Calculated properties

SOGGA run on tetragonal Ti3Si2 (P4/mbm, tetragonal) finished: cell volume V = 147.3 Å³, number of formula units Z = 2
HSE06 run on 2H-SiC (P63mc) finished: unit cell volume = 41.12 Å³, number of formula units Z = 2, volume per atom = 10.28 Å³
revTPSS run on tetragonal SrMgGa3 (I-4m2, tetragonal) finished: cell volume V = 216.4 Å³, number of formula units Z = 2
SevenNet-l3i5 (machine-learned potential) run on trigonal ScBN2 (P3m1, trigonal) finished: volume of the conventional unit cell = 40.41 Å³, number of formula units Z = 1, volume per atom = 10.10 Å³
PBE run on tetragonal NbBe12 (I4/mmm, tetragonal) finished: conventional cell volume = 225.4 Å³, number of atoms in the cell = 26, volume per atom = 8.670 Å³
WC run on cubic RuPbGeTaO6 (F-43m, cubic) finished: cell volume = 495.6 Å³, number of atoms in the cell = 40
LDA run on orthorhombic IrCu2Al4 (Cmmm, orthorhombic) finished: volume of the unit cell = 195.9 Å³, number of formula units Z = 2, volume per atom = 13.99 Å³
WC run on orthorhombic PbHfO3 (Amm2, orthorhombic) finished: volume of the conventional unit cell (10 atoms) = 141.1 Å³
PBEsol+D3(BJ) run on tetragonal Cd2TeSe (P-4m2, tetragonal) finished: unit cell volume = 121.3 Å³, number of atoms in the cell = 4
SevenNet-l3i5 (machine-learned potential) run on tetragonal TiAg (P4/nmm, tetragonal) finished: conventional cell volume (4 atoms) = 70.26 Å³
r2SCAN+rVV10 run on trigonal MgGa2Te2Se2 (P-3m1, trigonal) finished: cell volume (Z = 1) = 192.9 Å³
PBE run on monoclinic Cu2SnTe3 (Cc, monoclinic) finished: conventional cell volume (Z = 4) = 711.4 Å³
PBEsol run on rhombohedral Pt2NiAl3 (R3m, rhombohedral) finished: unit cell volume (hexagonal axes) = 294.2 Å³, number of formula units Z = 3, volume per atom = 16.34 Å³
MACE-MPA-0 (machine-learned potential) run on ε-Au3In finished: unit cell volume = 152.0 Å³, number of formula units Z = 2
r²SCAN run on K3BP2 (C2/c) finished: cell volume V (Z = 4) = 695.5 Å³, volume per atom = 28.98 Å³
PBE run on AuAlSSe (Cc) finished: volume of the conventional unit cell (16 atoms) = 382.1 Å³